Calculated properties

compound	space group	method	result
monoclinic Zn2Ba2Se3S	Pm, no. 6	hybrid DFT (HSE06)	cell volume V (8 atoms) 277.2 Å³
triclinic Ir2Pd2S5	P1, no. 1	r2SCAN+rVV10	cell volume V (72 atoms) 1194 Å³
CuNbS2	P-3m1	DFT (r2SCAN)	cell volume V (Z = 2) 135.6 Å³
cubic AlGa3Sb4	P-43m, no. 215	HSE06+D3	cell volume V 222.0 Å³; number of atoms in the cell 8
monoclinic In4PAs3	Pm, no. 6	DFT-PBEsol	cell volume V 220.1 Å³; number of formula units Z 1; volume per atom 27.51 Å³
trigonal PdLaSbH	P3m1, no. 156	DFT (r2SCAN)	cell volume V 78.04 Å³; number of formula units Z 1; volume per atom 19.51 Å³
rhombohedral Cu2Ir7Y2La	R-3m, no. 166	DFT (r2SCAN)	cell volume V (hexagonal axes, Z = 3) 621.7 Å³; volume per atom 17.27 Å³
zincblende GeSi	-	HSE06+D3	cell volume V (8 atoms) 165.8 Å³; volume per atom 20.73 Å³
tetragonal Ca2LiSbO	P4/mmm, no. 123	PBEsol+D3	cell volume V 95.18 Å³; number of atoms in the cell 5
cubic ZnRhSm2	Fm-3m, no. 225	DFT-PBE	cell volume V 362.9 Å³; number of atoms in the cell 16
monoclinic HgCdS2	Cm, no. 8	Stillinger-Weber (force field)	cell volume V 599.6 Å³; number of formula units Z 6
hexagonal AlCuZr	P-62m, no. 189	DFT-PBEsol	cell volume V (Z = 3) 145.7 Å³